Calculations on TlCd<sub>3</sub>(CO<sub>3</sub>)<sub>4</sub> (R32) with DFT (r2SCAN) yield a size of the spin moment per thallium atom with spin-orbit interaction included of 0.20 μB. With r²SCAN+U, we obtain for CsNaNpI<sub>6</sub> (P-31c) a size of the spin moment per neptunium atom with spin-orbit interaction included of 3.02 μB. With r²SCAN+rVV10, we obtain for GdBiO<sub>2</sub>I<sub>2</sub> (P4mm) a size of the spin moment per gadolinium atom with spin-orbit interaction included of 6.83 μB. Calculations on Nb<sub>3</sub>MnIr<sub>4</sub> (Pmma) with DFT (r2SCAN) yield a size of the spin moment per manganese atom with spin-orbit interaction included of 3.63 μB. Calculations on MgCd<sub>2</sub>NpO<sub>6</sub> (P2<sub>1</sub>/c) with DFT (r2SCAN) yield a size of the spin moment per neptunium atom with spin-orbit interaction included of 0.94 μB and a total spin magnetization with SOC of 0.95 μB per formula unit. With DFT (r2SCAN), we obtain for FrCuCoS<sub>2</sub> (I-4m2) a size of the spin moment per cobalt atom with spin-orbit interaction included of 2.18 μB. Calculations on Pu<sub>2</sub>AsCl<sub>2</sub> (P-3m1) with r²SCAN+rVV10 yield a size of the spin moment per plutonium atom with spin-orbit interaction included of 4.85 μB and a total spin magnetization with SOC of 10.70 μB per formula unit. With DFT (r2SCAN), we obtain for Sr<sub>2</sub>MnRh<sub>3</sub>Sb<sub>4</sub> (P-4m2) a size of the spin moment per manganese atom with spin-orbit interaction included of 4.03 μB. Calculations on Ba<sub>3</sub>In<sub>2</sub>OsO<sub>9</sub> (Immm) with DFT (r2SCAN) yield a size of the spin moment per osmium atom with spin-orbit interaction included of 0.83 μB and a total spin magnetization with SOC of 1.91 μB per formula unit. With DFT (r2SCAN), we obtain for ZrCoIrAl (F-43m) a size of the spin moment per cobalt atom with spin-orbit interaction included of 1.48 μB. Calculations on Rb<sub>3</sub>Tl<sub>2</sub>NpSe<sub>6</sub> (C2/m) with r²SCAN+rVV10 yield a size of the spin moment per neptunium atom with spin-orbit interaction included of 2.89 μB and a total spin magnetization with SOC of 3.00 μB per formula unit. Calculations on AcNiF<sub>6</sub> (C2/m) with r²SCAN+U yield a size of the spin moment per nickel atom with spin-orbit interaction included of 0.90 μB and a total spin magnetization with SOC of 1.00 μB per formula unit.